First-principles data

ScTi7Al24 (P4/mmm), dilute-limit Sc incorporation
functional: r²SCAN
heat of solution of the dopant: -1.32 eV
heat of solution of the dopant at saturation: 0.61 eV
change of volume by one atom of the dopant: 7.1 Å³